Simulation summary

crystal; space group; theory; result
Co(AsF6)2; P-1; r2SCAN+U+rVV10; "elastic constant (C11) 50.2 GPa; elastic constant (C12) 16.5 GPa; elastic constant (C13) 14.2 GPa; elastic constant (C22) 78.3 GPa; elastic constant (C23) 19.1 GPa; elastic constant (C33) 40.8 GPa"
Ga2S3; Cm; r2SCAN+rVV10; elastic constant (C46) -0.8 GPa